Simulation summary

According to r2SCAN+D4, averaged at 300 K, Cu2WS4 [P-42m] has an average effective mass of holes of 1.23 m0.
At the DFT-r2SCAN level, BaPbTeO6 [P312] shows a net spin moment of 0.00 Bohr magnetons per atom.